First-principles data

- La8ZrTi7Sb8O48 [P312]: HSE06 net moment 0.00 μB/formula unit
- Ca2FeMoO6 [C2/m]: r²SCAN+U magnetic moment 0.00 μB/formula unit
- (CH8N5)(C4N5) [P2_1]: r²SCAN net magnetic moment 0.00 μB/formula unit
- BaNi2Pb2O7 [I4/mmm]: HSE06 (remark: not the ground state) total spin moment 4.00 μB/formula unit
- CsPt2 [Fd-3m]: PBE magnetic moment per formula unit 0.00 μB
- Bi2ScU3Te3 [P6_3/mcm]: r²SCAN+rVV10 net moment m per formula unit 9.6 μB
- CuFeSe2 [P-42m]: r²SCAN total magnetic moment 0.00 μB per formula unit
- Co3Si [Pm-3m]: BLYP total spin moment per formula unit 1.14 μB